r2SCAN+rVV10 run on ThAg₂Br₈ (C2/m, No. 12) finished: E_f = -0.98 eV/atom